Simulation summary

compound; symmetry; theory; result
hexagonal In₂BP₃O₁₂; P6₃/m, hexagonal; revPBE+D3; unit cell volume (36 atoms) 457.9 Å³
trigonal SrCa₃Al₃Si₅; P3m1, trigonal; DFT (r2SCAN); unit cell volume (12 atoms) 269.4 Å³
hexagonal TbCo₃B₂; P6/mmm, hexagonal; DFT (r2SCAN); "volume of the unit cell (Z = 1) 64.56 Å³; volume per atom 10.76 Å³"
orthorhombic ordered BaSe₀.₂₅Te₀.₇₅; Cmmm, orthorhombic; DFT-PBEsol; "volume of the conventional unit cell 641.7 Å³; number of atoms in the cell 16; volume per atom 40.11 Å³"